Simulation summary

TiFeCo2 [P4/mmm], (103) surface by r2SCAN meta-GGA -> surface energy 2.6 J/m2
BaSnF6 [Cmme] by DFT-LDA -> theoretical band gap 4.5 eV